Calculated properties

With r2SCAN+rVV10, we obtain for an In (101)/TaN (10−10) (tungsten carbide structure) stack a separation work of 1.24 J/m², a Wad (capped at 2γ_metal) of 1.03 J/m², a contact angle θ of 0 degrees and a vertical distance across the interface of 2.34 angstrom.